At the PBE level, thortveitite-type Mg2As2O7 (110) (15.5 Å thin film) shows a mean NN distance of 1.764 angstrom, an extent of the slab's atomic coordinates along the surface normal of 14.77 angstrom and a minimum interatomic distance of 1.685 angstrom.

According to PBEsol, Al3P2Sb (No. 44) (constrained to the Al3P2As lattice) has a mean NN distance of 2.352 angstrom and an average Sb-site bond length (4 nearest neighbors) of 2.567 angstrom.

At the PBE level, CoAl6 (001) (No. 12) (6.3 Å thin film) shows a mean NN distance of 2.634 angstrom, an extent of the slab's atomic coordinates along the surface normal of 5.730 angstrom and a minimum interatomic distance of 2.604 angstrom.

At the PBEsol level, zinc-blende CdS (No. 216) (under biaxial strain of -2.25% in the (111) plane, other dimensions fixed) shows a mean NN distance of 2.489 angstrom, a minimum distance from Cd to its nearest neighbors of 2.489 angstrom and a maximum first-shell Cd–neighbour separation r_max of 2.489 angstrom.

According to PBEsol, VZr2CN2 (No. 156) (constrained to the HfZr2CN2 lattice) has a mean NN distance of 2.241 angstrom and an average V-site bond length (6 nearest neighbors) of 2.229 angstrom.

According to PBEsol, HfWN (No. 156) (constrained to the HfWC lattice) has a mean NN distance of 2.167 angstrom and an average N-site bond length (6 nearest neighbors) of 2.181 angstrom.

According to PBE, Sn3SSe2 (No. 164) (constrained to the Pb3SSe2 lattice) has a mean NN distance of 3.061 angstrom and an average Sn-site bond length (6 nearest neighbors) of 3.075 angstrom.

According to PBEsol, L12 Ag3In (-1% (001) biaxial strain) has a mean NN distance of 2.898 angstrom and a minimum distance from In to its nearest neighbors of 2.898 angstrom.

According to PBEsol, B2AsBi (No. 115) (constrained to the B2AsSb lattice) has a mean NN distance of 2.123 angstrom and an average Bi-site bond length (4 nearest neighbors) of 2.260 angstrom.

According to PBE+D3(BJ), a sheet of As4P3I3 (Cm) (1 layer) has a mean NN distance of 2.456 angstrom, a thickness t measured between outermost atomic centres of 5.950 angstrom, a lattice parameter a of 3.696 angstrom and a lattice parameter b of 9.825 angstrom.

At the PBEsol level, RuAl (No. 123) (constrained to the RuIr lattice) shows a mean NN distance of 2.681 angstrom and an average Al-site bond length (12 nearest neighbors) of 2.684 angstrom.

At the PBEsol level, MgZnO2 (P3m1) (+2% biaxial strain in the (0001) plane, other dimensions held) shows a mean NN distance of 1.999 angstrom, a minimum distance from Zn to its nearest neighbors of 1.998 angstrom and a maximum first-shell Zn–neighbour separation r_max of 2.009 angstrom.

According to PBEsol, c-BAs (ε = +4.5% along [111], all other strain components zero) has a mean NN distance of 2.081 angstrom, a minimum distance from B to its nearest neighbors of 2.081 angstrom and a maximum first-shell B–neighbour separation r_max of 2.141 angstrom.

According to PBE, NbP (100) (No. 109) (10.0 Å thin film) has a mean NN distance of 2.480 angstrom, an extent of the slab's atomic coordinates along the surface normal of 8.458 angstrom and a minimum interatomic distance of 2.400 angstrom.

At the PBEsol level, A15 Nb3Ir (constrained to the Nb3Au lattice) shows a mean NN distance of 2.663 angstrom and an average Ir-site bond length (12 nearest neighbors) of 2.892 angstrom.

According to PBEsol, AgScO2 (No. 194) (constrained to the AgGaO2 lattice) has a mean NN distance of 2.021 angstrom and an average Sc-site bond length (6 nearest neighbors) of 2.032 angstrom.